Computed values

1. ScZrCoZn in P4mm, no. 99: MACE-MPA-0 (machine-learned potential) volume of the unit cell (Z = 1) 68.76 Å³, volume per atom 17.19 Å³
2. BeWO4N4 in Cm, no. 8: r2SCAN+rVV10 conventional cell volume (Z = 2) 246.6 Å³
3. Zn4GeSi3As8 in P-4, no. 81: LDA volume of the unit cell 338.3 Å³, number of formula units Z 1
4. NaThGeH in P-6m2: r2SCAN unit cell volume 73.84 Å³, number of formula units Z 1
5. Mn5Ge3B in P63/mcm: r2SCAN volume of the conventional unit cell 223.2 Å³, number of formula units Z 2
6. Fe2IrB3 in R32: HISS conventional cell volume (hexagonal axes, 18 atoms) 155.5 Å³
7. Rh2AgGa3 in P4/mmm, no. 123: PBEsol conventional cell volume (Z = 1) 86.68 Å³
8. Li2TeIBr5 in Cm, no. 8: HSE06+D3 volume of the conventional unit cell (Z = 2) 539.0 Å³
9. SrCaZrTiO6 in I-4, no. 82: r2SCAN unit cell volume 250.2 Å³, number of formula units Z 2
10. CaYAu2Ge2 in P-3m1, no. 164: r2SCAN volume of the unit cell (6 atoms) 130.9 Å³
11. Y7AlGeSi7O28 in P1, no. 1: PBE0 cell volume 552.6 Å³, number of atoms in the cell 44
12. Zr2OS in P6_3/mmc, no. 194: MACE-MPA-0 (machine-learned potential) unit-cell volume (8 atoms) 125.9 Å³